At the revTPSS level, lithium bismuth niobium oxide (Li2BiNbO6) (Fm-3m) (remark: doubtful) shows a hole effective mass (harmonic mean over directions) of 1.565 m_e.